Calculations on trogtalite (cobalt diselenide) with AM05 yield a conventional cell volume (Z = 4) of 187.8 Å³.